Calculated properties

Calculations on rhombohedral In3Al2P2Sb3 in R3m with HSEsol yield a cell volume (hexagonal axes) of 841.2 Å³, a number of atoms in the cell of 30 and a volume per atom of 28.04 Å³.

Calculations on cubic Ba2LaFeO6 in Fm-3m with PBEsol+U (remark: not the ground state) yield a unit cell volume of 579.5 Å³ and a number of atoms in the cell of 40.

With r2SCAN meta-GGA, we obtain for orthorhombic Al2Ga4PAs5 in Pmm2 a unit cell volume (12 atoms) of 268.5 Å³.

Calculations on BaZn2Bi2 in I4/mmm with DFT (PBEsol) yield a unit-cell volume (Z = 2) of 273.5 Å³.

With MACE-MPA-0 (machine-learned potential), we obtain for trigonal GaAl2P3 in P3m1 a conventional cell volume (Z = 1) of 124.7 Å³ and a volume per atom of 20.78 Å³.

With r2SCAN meta-GGA, we obtain for monoclinic LuAlC in P21/m a unit cell volume (6 atoms) of 91.98 Å³.

Calculations on rhombohedral Y5N in R-3m with HSE06 hybrid DFT yield a unit cell volume (hexagonal axes) of 485.0 Å³ and a number of atoms in the cell of 18.

With r2SCAN meta-GGA, we obtain for monoclinic CaHf(PO4)2 in C2/m a volume of the conventional unit cell of 313.4 Å³ and a number of atoms in the cell of 24.

With HSE06+D3(BJ), we obtain for orthorhombic Sc3VO4Cl4 in Fmm2 a volume of the conventional unit cell (Z = 4) of 837.5 Å³.

With DFT (PBEsol), we obtain for orthorhombic Co2Rh3NiAl6 in Immm a cell volume of 296.8 Å³ and a number of formula units Z of 2.

With GFN1-xTB (tight binding), we obtain for tetragonal Be4SeTe3 in P-4m2 a volume of the conventional unit cell (8 atoms) of 163.1 Å³.

Calculations on rhombohedral Hf2Ti3N5 in R-3m with PET-MAD-S 1.6 (machine-learned potential) yield a volume of the unit cell (hexagonal axes, 30 atoms) of 312.5 Å³ and a volume per atom of 10.42 Å³.

Calculations on scotlandite (lead sulphite) with SevenNet-l3i5 (machine-learned potential) yield a unit cell volume of 155.7 Å³, a number of formula units Z of 2 and a volume per atom of 15.57 Å³.

With DFT (PBEsol), we obtain for Ta2Al in I4/mmm a unit cell volume (Z = 2) of 102.2 Å³.

Calculations on Fe5Ge7 in I4mm with DFT (PBEsol) yield a unit cell volume (Z = 2) of 336.3 Å³.

Calculations on hexagonal Sc12MnCoTe4 in P-62m with MACE-MPA-0 (machine-learned potential) yield a conventional cell volume of 396.0 Å³ and a number of atoms in the cell of 18.